Within r2SCAN, A-site-ordered perovskite CaPd3V4O12 (1 0 0) (outermost layer 2 O, subsurface 2 O and 4 V and, on the other side, outermost layer CaPd3O4, subsurface 2 O) is found to have a surface energy averaged over both terminations of 1.16 J m⁻² and an average of the principal surface stresses (mean of both faces, tension positive) of 0.9 N/m.